compound	symmetry	method	net magnetization [μB/atom]
ZrPtH	P4/nmm	DFT-PBEsol	0.00
hexagonal ScCo3Si2	P6/mmm, No. 191	DFT-PBE	0.00